Simulation summary

Formula	Space group	Functional	Result
spinel N4Sn3	-	SCAN	unit cell volume 738.7 Å³; number of formula units Z 8; volume per atom 13.19 Å³
tetragonal GeInTe2	P4/mmm	PET-MAD-S 1.6 (machine-learned potential)	volume of the conventional unit cell (4 atoms) 113.7 Å³
tetragonal Ca2HSb	P4/nmm	r2SCAN	volume of the conventional unit cell (Z = 2) 182.5 Å³
monoclinic Ca2InPd2Sn3	Cm	PBEsol	volume of the unit cell (16 atoms) 358.6 Å³